Calculated properties

NbRu2Cu (P4/mmm) by r²SCAN -> unit cell volume (4 atoms) 55.97 Å³, volume per atom 13.99 Å³